Simulation summary

Within r2SCAN, harmonic, orthorhombic GeLa17ScSi18Zn17 (Pmm2) (element: Sc) is found to have an upper edge divided by lower edge of the lowest-frequency gap in the r2SCAN phonon spectrum (set to 1 without a gap) of 1.47, a zero-point energy (r2SCAN) of 31.0 meV per atom, a DFT (r2SCAN) vibrational entropy at T = 298 K of 1868 J/(mol K), a r2SCAN Sc-projected mean phonon frequency ⟨ω⟩ of 113 cm⁻¹, a scandium mean force constant ⟨F⟩ calculated with r2SCAN of 35 N/m and a 1D u_rms(Sc) at 0 K (r2SCAN) of 0.0589 Å.
Within r2SCAN, harmonic, Ni2Be (Pnma) is found to have an upper edge divided by lower edge of the lowest-frequency gap in the r2SCAN phonon spectrum (set to 1 without a gap) of 1.18, a zero-point energy (r2SCAN) of 54.2 meV per atom, a DFT (r2SCAN) vibrational entropy at T = 298 K of 65.4 J/(mol K) and a volumetric heat capacity at 298 K in the harmonic approximation (r2SCAN) of 3.7 MJ/(m³·K).
SrCu9Au4 (I4/mcm) was studied in r2SCAN, harmonic, where its upper edge divided by lower edge of the lowest-frequency gap in the r2SCAN phonon spectrum (set to 1 without a gap) equals 1.05, its zero-point energy (r2SCAN) equals 25.0 meV per atom and its DFT (r2SCAN) vibrational entropy at T = 298 K equals 543 J/(mol K).
tetragonal Al12Th (I4/mmm) was studied in r2SCAN, harmonic, where its upper edge divided by lower edge of the lowest-frequency gap in the r2SCAN phonon spectrum (set to 1 without a gap) equals 1.18, its zero-point energy (r2SCAN) equals 40.6 meV per atom and its DFT (r2SCAN) vibrational entropy at T = 298 K equals 361 J/(mol K).
RaSmCdPSe2 (Cmcm) was studied in r2SCAN+rVV10, harmonic, where its upper edge divided by lower edge of the lowest-frequency gap in the r2SCAN phonon spectrum (set to 1 without a gap) equals 1.14, its zero-point energy (r2SCAN) equals 24.2 meV per atom and its DFT (r2SCAN) vibrational entropy at T = 298 K equals 247.2 J/(mol K).
cubic AlLa3 (Pm-3m) was studied in r2SCAN, harmonic, where its upper edge divided by lower edge of the lowest-frequency gap in the r2SCAN phonon spectrum (set to 1 without a gap) equals 1.38, its zero-point energy (r2SCAN) equals 16.0 meV per atom and its DFT (r2SCAN) vibrational entropy at T = 298 K equals 206.0 J/(mol K).
Measurements on Pt (Fm-3m) find a standard entropy of 41.63 J/(mol K) (298.15 K). hexagonal Pt (P63/mmc) was studied in r2SCAN, harmonic, where its upper edge divided by lower edge of the lowest-frequency gap in the r2SCAN phonon spectrum (set to 1 without a gap) equals 1, its zero-point energy (r2SCAN) equals 21.0 meV per atom and its DFT (r2SCAN) vibrational entropy at T = 298 K equals 43.0 J/(mol K).
Experiment gives NiSi (Pnma) a standard entropy of 44.4 J/(mol K) (298 K). B20 NiSi (P213) was studied in r2SCAN, harmonic, where its upper edge divided by lower edge of the lowest-frequency gap in the r2SCAN phonon spectrum (set to 1 without a gap) equals 1.13, its zero-point energy (r2SCAN) equals 44.0 meV per atom and its DFT (r2SCAN) vibrational entropy at T = 298 K equals 50.8 J/(mol K).